{"compound": "NiAs-type MgTe", "space_group": "P63/mmc", "method": "DFT (PBE)", "unit cell volume (4 atoms) [Å³]": 106.6}
{"compound": "gadolinium ruthenium oxide (Gd2RuO5)", "space_group": "C2/c", "method": "DFT (r2SCAN)", "unit cell volume [Å³]": 421.4, "number of formula units Z": 4}
{"compound": "SeTe3Ti4", "space_group": "C2", "method": "DFT (PBEsol)", "unit cell volume [Å³]": 311.6, "number of formula units Z": 2}
{"compound": "strontium yttrium cobalt oxide (Sr2YCoO5)", "space_group": "Pnma", "method": "r²SCAN+U", "unit cell volume [Å³]": 491.8, "number of formula units Z": 4}
{"compound": "PdAu2Zn2", "space_group": "R-3m", "method": "SevenNet-0 (machine-learned potential)", "unit cell volume (hexagonal axes, 15 atoms) [Å³]": 238.8, "volume per atom [Å³]": 15.92}
{"compound": "CGeSn8", "space_group": "Cm", "method": "PET-OMat-S (machine-learned potential)", "unit cell volume [Å³]": 608.9, "number of formula units Z": 2}
{"compound": "Ga2Li2SeTe3", "space_group": "C2", "method": "r²SCAN+D3(BJ)+SOC", "unit cell volume [Å³]": 441.7, "number of formula units Z": 2}
{"compound": "Ra6Bi2O11", "space_group": "I-4", "method": "DFT (r2SCAN)", "unit cell volume [Å³]": 1528, "number of formula units Z": 4}
{"compound": "Mn-Au-Ag compound MnAu2Ag6", "space_group": "C2/m", "method": "PET-OMat-S (machine-learned potential)", "unit cell volume [Å³]": 315.6, "number of atoms in the cell": 18}
{"compound": "TiGeO4", "space_group": "Cmmm", "method": "DFT (r2SCAN)", "unit cell volume (12 atoms) [Å³]": 118.6, "volume per atom [Å³]": 9.880}
{"compound": "Mo-Ir-Ni compound Mo2Ir3Ni3", "space_group": "P-6m2", "method": "DFT (r2SCAN)", "unit cell volume [Å³]": 106.0, "number of formula units Z": 1, "volume per atom [Å³]": 13.25}
{"compound": "strontium zirconium aluminum oxide (Sr2ZrAlO6)", "space_group": "Fm-3m", "method": "DFT-LDA", "unit cell volume (Z = 4) [Å³]": 478.1}
{"compound": "indium vanadate", "space_group": "Cmcm", "method": "r²SCAN+U", "unit cell volume [Å³]": 325.4, "number of formula units Z": 4}
{"compound": "Ta-Cr-Co compound Ta2CrCo", "space_group": "P4/mmm", "method": "PET-OMat-S (machine-learned potential)", "unit cell volume (4 atoms) [Å³]": 58.18}
{"compound": "copper silicide (Cu2Si)", "space_group": "R-3m", "method": "hybrid DFT (HSE06)", "unit cell volume (hexagonal axes, 18 atoms) [Å³]": 238.7}
{"compound": "GeI2Y2", "space_group": "P-3m1", "method": "r²SCAN+D4", "unit cell volume (Z = 1) [Å³]": 165.5}
{"compound": "chromium ruthenium oxide (CrRuO5)", "space_group": "Immm", "method": "r²SCAN+rVV10", "unit cell volume [Å³]": 152.6, "number of formula units Z": 2}
{"compound": "tantalum niobium carbide (Ta6NbC7)", "space_group": "Immm", "method": "DFT (PBEsol)", "unit cell volume [Å³]": 306.6, "number of atoms in the cell": 28}
{"compound": "cerium beryllium carbide (Ce2Be10C7)", "space_group": "I4/mmm", "method": "DFT (PBE)", "unit cell volume (Z = 2) [Å³]": 321.5, "volume per atom [Å³]": 8.460}
{"compound": "Al6As4PSb", "space_group": "P3m1", "method": "GFN1-xTB (tight binding)", "unit cell volume [Å³]": 265.5, "number of formula units Z": 1}
{"compound": "hafnium(IV) nitride", "space_group": "R-3m", "method": "AM05", "unit cell volume (hexagonal axes) [Å³]": 247.3, "number of atoms in the cell": 21, "volume per atom [Å³]": 11.78}
{"compound": "Fe-Co-Al compound FeCo4Al3", "space_group": "P4/mmm", "method": "HSE12s", "remark": "doubtful", "unit cell volume [Å³]": 104.6, "number of atoms in the cell": 8}
{"compound": "Hf-Nb-Zn compound HfNbZn2", "space_group": "Fm-3m", "method": "rSCAN", "unit cell volume [Å³]": 268.1, "number of formula units Z": 4, "volume per atom [Å³]": 16.76}
{"compound": "CIn2O", "space_group": "P3m1", "method": "SevenNet-0 (machine-learned potential)", "unit cell volume (4 atoms) [Å³]": 67.73, "volume per atom [Å³]": 16.93}
{"compound": "sodium yttrium orthosilicate", "space_group": "Pnma", "method": "DFT (r2SCAN)", "unit cell volume (Z = 4) [Å³]": 366.8}
{"compound": "barium titanium phosphide (BaTiP2)", "space_group": "R-3m", "method": "vdW-DF-C09", "unit cell volume (hexagonal axes, Z = 3) [Å³]": 265.4, "volume per atom [Å³]": 22.12}
{"compound": "manganese sulfide (MnS3)", "space_group": "Pnnm", "method": "DFT (PBE)", "unit cell volume [Å³]": 267.4, "number of formula units Z": 4}
{"compound": "FePtNi2", "space_group": "F222", "method": "PET-OMat-S (machine-learned potential)", "unit cell volume [Å³]": 196.9, "number of formula units Z": 4}
{"compound": "lithium thallium sulfide (LiTlS2)", "space_group": "Pna2_1", "method": "DFT (r2SCAN)", "unit cell volume [Å³]": 381.3, "number of formula units Z": 4, "volume per atom [Å³]": 23.83}
{"compound": "C12H4F4I2N2", "space_group": "P-1", "method": "r²SCAN+rVV10", "unit cell volume [Å³]": 655.2, "number of formula units Z": 2, "volume per atom [Å³]": 13.65}
{"compound": "calcium metasilicate", "space_group": "Imma", "method": "rigid-ion Morse (force field)", "remark": "doubtful", "unit cell volume (20 atoms) [Å³]": 193.2}
{"compound": "CdTlAsSe", "space_group": "R3m", "method": "mBEEF", "unit cell volume (hexagonal axes, 12 atoms) [Å³]": 360.8}